Calculated properties

AcOsAl4Si2 [P4/mmm] / DFT (r2SCAN) / L* (CIELAB colour): 76 / colour parameter a*: 1 / CIELAB b*: -1 / colour coordinate C* (CIELAB): 1
Ni7P3 [No. 148] / DFT (r2SCAN) / L* (CIELAB colour): 75 / colour parameter a*: 3 / CIELAB b*: 6 / colour coordinate C* (CIELAB): 7
ScMg15 [No. 187] / DFT (r2SCAN) / L* (CIELAB colour): 93 / colour parameter a*: 0.00 / CIELAB b*: -1 / colour coordinate C* (CIELAB): 1
LaMg9Zn2 [I41/amd] / DFT (r2SCAN) / L* (CIELAB colour): 89 / colour parameter a*: -1 / CIELAB b*: 4 / colour coordinate C* (CIELAB): 4
tetragonal Fe2B [I4/mcm] / DFT (r2SCAN) / L* (CIELAB colour): 78 / colour parameter a*: 0.00 / CIELAB b*: 1 / colour coordinate C* (CIELAB): 1
LaYNi2Al4 [No. 38] / DFT (r2SCAN) / L* (CIELAB colour): 78 / colour parameter a*: 0.00 / CIELAB b*: 4 / colour coordinate C* (CIELAB): 4
La3RuPt2Sn3 [No. 189] / DFT (r2SCAN) / L* (CIELAB colour): 74 / colour parameter a*: 2 / CIELAB b*: 1 / colour coordinate C* (CIELAB): 3
WRuB4 [No. 187] / DFT (r2SCAN) / L* (CIELAB colour): 71 / colour parameter a*: 0.00 / CIELAB b*: -4 / colour coordinate C* (CIELAB): 4